Simulation summary

At the r2SCAN+U level, Pd3V2O8 (space group R-3m) shows a net magnetic moment μ of 0.00 Bohr magnetons per atom.